Simulation summary

C10Br22 [P-1, No. 2] was studied in HSE06+D3(BJ), where its cell volume V equals 784.4 Å³ and its number of formula units Z equals 1.

Co3C2 [P4/mbm, No. 127] was studied in r2SCAN, where its conventional cell volume (10 atoms) equals 85.70 Å³.

Within PBE, potassium hexafluoroniobate(V) (KNbF6) [P42/mcm, No. 132] is found to have a unit-cell volume of 289.6 Å³ and a number of atoms in the cell of 16.

Within r2SCAN, In3Ga2AsSb4 [Cm, No. 8] is found to have a conventional cell volume of 623.5 Å³ and a number of formula units Z of 2.